Calculated properties

| crystal | symmetry | system | method | result |
|---|---|---|---|---|
| Rb₃Tm₂SbTe₆ | C2/m | - | r2SCAN+rVV10 | electron effective mass 1.40 m_e |
| ZrV₂B₄ | Immm | - | DFT-r2SCAN | nearest neighbours (B–B) 1.80 Å; nearest neighbours (V–B) 2.27 Å; nearest neighbours (Zr–B) 2.44 Å |
| Na₂BeSiO₄ | P2₁/c | - | DFT-r2SCAN | energy above hull 0.0 meV/atom; cohesive energy 5.43 eV/atom; density 2.85 g/cm³ |
| ordered GeS₀.₈Se₀.₂ | R3̄m | - | PET-OMAD-S (machine-learned potential) | lowest optical phonon at the zone centre (negative if imaginary) -86.70 cm⁻¹ |
| HfTeS | P3m1 | - | G0W0 from r2SCAN | narrowing of the bands at the Fermi level by G0W0 from r2SCAN -19 %; occupied bandwidth by G0W0 from r2SCAN 6.39 eV; quasiparticle weight Z at the Fermi level by G0W0 from r2SCAN 0.739 |
| Ag₄Au₅ | I4/mmm | - | DFT-r2SCAN | states at the Fermi level per eV per atom of its element (Ag 4d) 0.041; states at the Fermi level per eV per atom of its element (Au 5d) 0.067 |
| MnNiGa₂ | P4/mmm | in the MnPdGa₂ lattice | MS2 | magnetic moment 0.61 μB/atom |
| NbFePt₂ | P4/mmm | in the NbZnPt₂ lattice | DFT-HSE06 | lowest optical phonon at the zone centre (negative if imaginary) 87.73 cm⁻¹ |